CsUH2Br8 (space group P-1) was studied in r²SCAN+rVV10, where its energy above hull equals 0.0 meV/atom, its cohesive energy equals 3.14 eV/atom, its density equals 4.52 g/cm³ and its formation energy with spin-orbit coupling equals -1.204 eV/atom. Ag4InBi (space group F-43m) was studied in r2SCAN meta-GGA, where its volume equals 20.9 Å³ per atom. Within DFT-LDA, SrZnIn3 (space group Fmm2) is found to have a density of states within about 0.4 eV of the Fermi level of 0.313 states/eV per atom. MgNiSnO4 (space group Imma) was studied in r²SCAN+U, where its largest spin moment within a sphere equals 1.70 μB and its best other order less best altermagnet equals -9.5 meV per magnetic atom. Within HSE06 hybrid DFT, the Se vacancy (V(Se)) in ordered SrSe0.75S0.25 (space group P4/mmm) (1c site (0.5, 0.5, 0)) (remark: further charges may be stable) is found to have a transition level above valence band (+2/+1) of 1.47 eV, a transition level below conduction band (+2/+1) of 1.63 eV, a transition level above valence band (+1/0) of 2.61 eV and a transition level below conduction band (+1/0) of 0.49 eV. Within PBEsol+D3(BJ), RbHI2 (space group I4/mcm) is found to have an elastic Debye temperature of 110.9 K. Within r2SCAN meta-GGA, a (1 1 -3)-oriented HfNi3Si2 surface (space group C2/m) (remark: on (11−3), nearest to Hf and Ni) is found to have a barrier to splitting adsorbed H2O in r2SCAN of 0.45 eV, an energy of H2O's fragments side by side in r2SCAN of -1.96 eV and a transition-state energy for splitting H2O in r2SCAN of -0.703 eV. MnNiP (space group P-62m) was studied in r2SCAN meta-GGA (remark: without LO-TO splitting), where its highest zone-center phonon frequency equals 379 cm⁻¹. Zr3TaN4 (space group P4/mmm) was studied in r2SCAN meta-GGA, where its formation energy equals -1.69 eV per atom. Within GGA-PBEsol, TaAu3 (space group Pmmn) is found to have a lowest optical phonon at the zone centre (negative if imaginary) of 57.96 cm⁻¹. ordered MgTe0.375Se0.625 (space group Cm) was studied in DFT-LDA, where its mean electron effective mass equals 0.18 electron masses. Within r²SCAN+rVV10, Ba4Sb2N (space group I4/mmm) is found to have a unscreened plasma energy of free electrons of 2.33 eV, a least unscreened plasma energy over polarisations of 0.70 eV, a lowest plasmon of 1.12 eV, a width of clear window above plasmon of 0.50 eV, a sunlight absorbed by an opaque piece of 70 % and a daylight through a 10 nm film of 50 %. Within r2SCAN meta-GGA, Mg3NiGa3Ge2 (space group P-62m) is found to have a resistivity times mean free path along worst axis of 32.0 ×10⁻¹⁶ Ω m². Bi3FeO7 (space group P21) was studied in r²SCAN+U, where its shear modulus equals 50.7 GPa, its Young's modulus equals 130 GPa, its Poisson ratio equals 0.29, its density equals 8.61 g/cm³, its hydrostatic bulk modulus equals 101 GPa and its universal anisotropy index equals 0.26. La8In (space group I4/mmm) was studied in r2SCAN meta-GGA, where its density equals 6.34 g/cm³ and its states at Fermi level equals 1.32 per eV per atom. Within HSE06 hybrid DFT, P on Ga's site in GaAl3P4 (space group P-43m) is found to have an emission width at 300 K (hole capture at charge +1) of 0.30 eV. Within r2SCAN meta-GGA, MnGaSi (space group I4/mmm) is found to have a resistivity times mean free path along worst axis of 84.6 ×10⁻¹⁶ Ω m². monolayer WSi2N4 stacked on monolayer PtSTe was studied in HSE06 with r²SCAN's spin-orbit shift, where its computed lower sheet's gap equals 1.23 eV and its computed upper sheet's gap equals 2.73 eV. Within r²SCAN+U, SrCaCoO4 (space group P-1) is found to have a mean Bader charge (Sr) of 1.64 e, a mean Bader charge (Ca) of 1.58 e, a mean Bader charge (Co) of 1.65 e and a mean Bader charge (O) of -1.22 e. Within r2SCAN meta-GGA, RbGaH3 (space group P21/c) is found to have an electronic permittivity by r2SCAN of 2.93. Sc5MnRh6 (space group Immm) was studied in r2SCAN meta-GGA, where its elastic constant (C44) equals 64.4 GPa, its elastic constant (C55) equals 73.8 GPa and its elastic constant (C66) equals 63.9 GPa. LaTi2Zn9 (space group R-3m) was studied in r2SCAN meta-GGA, where its quadrupole coupling size (Ti) equals 1.00 MHz and its highest NQR line (Ti) equals 0.215 MHz. Within r2SCAN meta-GGA, BaPtZnGa (space group R3m) is found to have a shear modulus of 22.4 GPa, a Young's modulus of 60.1 GPa, a Poisson ratio of 0.34, a density of 7.93 g/cm³, a hydrostatic bulk modulus of 60.5 GPa and a universal anisotropy index of 2.4. Within r²SCAN+U, AgCrO4 (space group P-1) (remark: without scattering by spins) is found to have a lattice thermal conductivity along a at 300 K by the Boltzmann equation in r2SCAN+U of 2.10 W/(m K), a lattice thermal conductivity along b at 300 K by the Boltzmann equation in r2SCAN+U of 2.01 W/(m K), a lattice thermal conductivity along c at 300 K by the Boltzmann equation in r2SCAN+U of 1.94 W/(m K), a lattice thermal conductivity in its best direction at 300 K by the Boltzmann equation in r2SCAN+U of 3.69 W/(m K) and a mean lattice thermal conductivity with one isotope of each element at 300 K by the Boltzmann equation in r2SCAN+U of 2.44 W/(m K). Within r²SCAN+rVV10, Rb2YNpS4 (space group P2/m) is found to have an electron mass (along b) of 0.53 m_e, an electron mass (at 5° from a) of 0.60 m_e and an electron mass (at 5° from the normal to the ab plane) of 0.71 m_e. Within r2SCAN meta-GGA, NaAg2AcF8 (space group I422) is found to have a computed band gap of 1.35 eV. Within r2SCAN meta-GGA, Cu2HgSiS4 (space group I-42m) is found to have a Frohlich binding (hole) of 25 meV and a Frohlich binding (electron) of 11 meV. Within r²SCAN with HSE06 band edges, a N atom occupying an O lattice site (N(O)) in Na2Ga2GeO6 (space group C2/m) (site multiplicity 4, Wyckoff letter i, coordinates 0.25, 0, 0.31) is found to have a zero phonon line (electron capture at charge 0) of 2.86 eV, a relaxation energy (electron capture at charge 0) of 1.15 eV, a mean phonon energy (electron capture at charge 0) of 64 meV, a lower bound on the Huang Rhys factor (electron capture at charge 0) of 17.9, a classical barrier to nonradiative capture (electron capture at charge 0) of 0.65 eV and an emission peak if radiative (electron capture at charge 0) of 1.72 eV. Within the RPA on formation and cohesion (on r²SCAN's orbitals), Ba2TeCl2 (space group P-3m1) is found to have a cohesive energy by the RPA of 4.22 eV per atom and a formation energy by the RPA of -2.59 eV per atom. MoBO4 (space group I-4) (with the lattice vectors of CrBO4) was studied in r2SCAN meta-GGA, where its onset of strong absorption (10 per μm) equals 4.161 eV, its reflectance at 589 nm equals 13.25 %, its refractive index at 589 nm equals 2.144, its extinction coefficient at 589 nm equals 0.000, its refractive index at 193 nm equals 2.640 and its extinction coefficient at 193 nm equals 1.109. Within r²SCAN+U+rVV10, RbTlFeCl5 (space group C2/c) is found to have a volume of 30.5 Å³ per atom. WNi3Zn2 (space group P4/mmm) was studied in r2SCAN meta-GGA, where its nearest neighbours (Ni–Zn) equals 2.49 Å and its nearest neighbours (W–Ni) equals 2.62 Å.